DFT results

titanium silicon carbide (P6₃/mmc) | the RPA on formation and cohesion (on r2SCAN's orbitals) (remark: from hcp Ti) | ACFDT-RPA formation energy -0.86 eV atom⁻¹
Pt₃Ge (I4/mcm) | the RPA on formation and cohesion (on r2SCAN's orbitals) | ACFDT-RPA formation energy -0.33 eV atom⁻¹ | cohesive energy in the random-phase approximation 5.48 eV atom⁻¹